HSE06 hybrid DFT run on KErO₂ [R-3m, no. 166] (remark: other calculations of this phase find no net moment) finished: magnetic moment = 3.0 μB per formula unit
PBE+U run on Ca₂NiVO₆ [Fm-3m, no. 225] (remark: another spin order may be lower) finished: net magnetic moment per formula unit = 1.16 μB
r2SCAN meta-GGA run on V₂TiO₅ [Cmcm, no. 63] (remark: other calculations of this phase find no net moment) finished: total spin moment = 4.0 μB/formula unit
HSE06 hybrid DFT run on RbNiBiF₆ [P3, no. 143] (remark: another spin order may be lower) finished: magnetic moment = 2.00 μB per formula unit
PBE+U run on Sr₄CuNiO₆ [Cmcm, no. 63] finished: total magnetic moment per formula unit = 0.00 μB
r2SCAN+rVV10 run on luzonite-type InGa₃P₄ finished: net magnetic moment = 0.00 μB/formula unit
DFT (PBEsol) run on Y₂Ru₃Si [R-3m, no. 166] finished: total magnetic moment = 0.00 μB per formula unit
r2SCAN meta-GGA run on MnSc₂NpO₈ [Cmmm, no. 65] finished: magnetic moment per formula unit = 0.00 μB
r2SCAN meta-GGA run on MgV₄Rh₅ [P4/mmm, no. 123] finished: net moment = 0.00 μB/formula unit
r2SCAN+rVV10 run on YBr [R-3m, no. 166] finished: net magnetic moment = 0.00 μB per formula unit
r2SCAN+U run on PaVO₅ [Pma2, no. 28] finished: net moment = 0.00 μB per formula unit
HSEsol run on Sr₂PI [R-3m, no. 166] finished: net moment per formula unit = 0.00 μB
PBEsol+SOC run on CrTe [I-4m2] (remark: not the ground state) finished: magnetic moment = 0.00 μB per formula unit
revPBE+D3 run on LuCo₃B₂ [P6/mmm, no. 191] finished: magnetic moment per formula unit = 0.00 μB
r2SCAN meta-GGA run on Li₂Co₁₂Ni₇ [P-6, no. 174] finished: total magnetic moment = 25.77 μB per formula unit
DFT (PBE) run on EuSiN2 [P21/c] finished: total spin moment = 7.0 μB per formula unit
HSE06 hybrid DFT run on Ca₃FeNb₂O₉ [P-3m1, no. 164] (remark: another spin order may be lower) finished: net moment = 4.00 μB per formula unit
DFT-LDA run on MnFe₂Pt₃ [P2/m, no. 10] (remark: not the ground state) finished: net magnetic moment per formula unit = 10.16 μB
r2SCANh run on Bi₁₆Zr₇SiO₄₀ [Cm, no. 8] finished: net moment per formula unit = 0.00 μB
r2SCAN+rVV10 run on cubic K₂Sn₂O₃ finished: net magnetic moment = 0.00 μB per formula unit
r2SCAN meta-GGA run on V3Ni2Ir3 [Immm] finished: net moment = 0.00 μB per formula unit
r2SCAN meta-GGA run on BaZnGe₃ [Pnma, no. 62] finished: magnetic moment = 0.00 μB per formula unit
r2SCAN+rVV10 run on NaInTe2 [Pna21] finished: total spin moment = 0.00 μB/formula unit
r2SCAN meta-GGA run on K₃NaOs₂O₉ [P6₃/mmc, no. 194] (remark: the magnetic order is undecided) finished: total spin moment = 2.00 μB/formula unit